Simulation summary

Calculations on a substitutional O impurity at the As site (OAs) in CaAl2Si2-type As₂BaMg₂ with r²SCAN+rVV10 with HSE06 band edges yield a unpaired electrons (charge +1) of 0.00 and a unpaired electrons (charge 0) of 1.